Calculated properties

PF3 [Pa-3], element: P | the Bethe-Salpeter equation for an X-ray absorption spectrum (on r2SCAN's bands) | Bethe–Salpeter P 1s photoabsorption cross section at the lowest-energy peak 1.23 Mb